Q: What does DFT-r2SCAN give for CrFe₄Pt (space group #216)?
A: The lowest ω_opt(Γ) (< 0 if imaginary) is 117.2 cm⁻¹.

Q: What does Tersoff (force field) give for ZnO (space group #216) (+2.4% strain along the [001] axis, no transverse cell relaxation)?
A: The lowest ω_opt(Γ) (< 0 if imaginary) is 606.9 cm⁻¹.

Q: What does PET-OMat-S (machine-learned potential) give for CoNi₄Al₅ (space group #123)?
A: The lowest ω_opt(Γ) (< 0 if imaginary) is 97.79 cm⁻¹.

Q: What does rVV10 give for HfPt₂Se₃Te₃ (space group #156)?
A: The lowest ω_opt(Γ) (< 0 if imaginary) is 21.97 cm⁻¹.

Q: What does GAM give for In3Ga3P4Sb2 (space group P3m1) (+4.5% shear strain between [11-20] and [1-100])?
A: The lowest ω_opt(Γ) (< 0 if imaginary) is 28.11 cm⁻¹.

Q: What does DFT-r2SCAN give for Hf4AgCu (space group P4/mmm)?
A: The lowest ω_opt(Γ) (< 0 if imaginary) is 54.70 cm⁻¹.

Q: What does DFT-r2SCAN give for Cs₂SrCl₄ (space group #139) (keeping the Cs₂CaCl₄ lattice)?
A: The lowest ω_opt(Γ) (< 0 if imaginary) is 35.43 cm⁻¹, the mean high-frequency relative permittivity is 2.491, the directionally averaged long-wavelength refractive index is 1.578 and the optical birefringence (extraordinary minus ordinary) is 0.007.

Q: What does DFT-r2SCAN give for LuScIn₂N₄ (space group #139) (8 GPa)?
A: The lowest ω_opt(Γ) (< 0 if imaginary) is 123.4 cm⁻¹.

Q: What does PET-OMat-S (machine-learned potential) give for ZrTiZnGa (space group #119)?
A: The lowest ω_opt(Γ) (< 0 if imaginary) is 145.1 cm⁻¹.

Q: What does GFN1-xTB (tight binding) give for B₂PAs (space group #26) ((001) biaxial strain, ε = +1.2%)?
A: The lowest ω_opt(Γ) (< 0 if imaginary) is 129.1 cm⁻¹.

Q: What does DFT-PBEsol give for Sc₂BaSnO₆ (space group #146) (keeping the Sc₂PbSnO₆ lattice)?
A: The lowest ω_opt(Γ) (< 0 if imaginary) is 108.8 cm⁻¹, the mean high-frequency relative permittivity is 4.709, the directionally averaged long-wavelength refractive index is 2.170 and the optical birefringence (extraordinary minus ordinary) is -0.073.

Q: What does DFT-PBEsol give for VP₂ (space group #12) (uniaxially strained by -1.6% along [001])?
A: The lowest ω_opt(Γ) (< 0 if imaginary) is 217.2 cm⁻¹.